Calculated properties

When 1T-PdS2 is calculated with r2SCAN+D3(BJ), the volume of the unit cell is 52.17 Å³ and the number of atoms in the cell is 3.
When In2TeSe (space group Cm, No. 8) is calculated with PBE+D3(BJ), the unit-cell volume is 777.1 Å³ and the number of formula units Z is 6.